Simulation summary

r2SCAN predicts that LiBaP (space group P63/mmc, no. 194) has a unit cell volume of 154.2 Å³ and a number of formula units Z of 2.
r2SCAN gives Cs2BaCd2Se4 (space group C2/m, no. 12) a unit cell volume of 646.0 Å³ and a number of formula units Z of 2.
PET-OMAD-S (machine-learned potential) gives HfNbSiGe (space group Pmm2, no. 25) a unit cell volume (8 atoms) of 135.6 Å³ and a volume per atom of 16.96 Å³.
r2SCAN predicts that Na3LiAu4Br8 (space group R-3m) has a unit cell volume (hexagonal axes) of 1478 Å³ and a number of formula units Z of 3.
PBEsol predicts that Zr2N (space group I41/amd, no. 141) has a unit cell volume (Z = 4) of 191.2 Å³ and a volume per atom of 15.93 Å³.
GAM gives AuGaGeSe4 (space group I-4, no. 82) a unit cell volume of 387.6 Å³ and a number of atoms in the cell of 14.
r2SCAN gives Ba2CaTc2N6 (space group C2/m, no. 12) a unit cell volume of 401.5 Å³ and a number of atoms in the cell of 22.
PBEsol predicts that ScTaO4 (space group I41/amd, no. 141) has a unit cell volume (24 atoms) of 310.9 Å³.
HSE06 predicts that NbNi4 (space group I4/m, no. 87) has a unit cell volume of 116.8 Å³, a number of formula units Z of 2 and a volume per atom of 11.68 Å³.
r2SCAN gives Zr5Ru19P12 (space group P-62m, no. 189) a unit cell volume of 512.6 Å³ and a number of formula units Z of 1.
PBEsol predicts that In3GaP2As2 (space group Pmm2) has a unit cell volume of 202.8 Å³, a number of atoms in the cell of 8 and a volume per atom of 25.35 Å³.
HSE06+D3 gives InNHF (space group P212121, no. 19) a unit cell volume (16 atoms) of 176.3 Å³ and a volume per atom of 11.02 Å³.